Computed values

| formula | space group | functional | result |
|---|---|---|---|
| GaB2 | P6/mmm | DFT-LDA | conventional cell volume 27.24 Å³; number of formula units Z 1 |
| InErLi2 | Fm-3m | MACE-MPA-0 (machine-learned potential) | unit cell volume (16 atoms) 315.3 Å³ |
| Ga2Sr3P4 | C2/c | DFT (PBEsol) | unit cell volume (36 atoms) 874.2 Å³ |
| AlGa3PAs3 | Amm2 | PET-OMAD-S+D3(BJ) (machine-learned potential) | cell volume V 343.2 Å³; number of atoms in the cell 16 |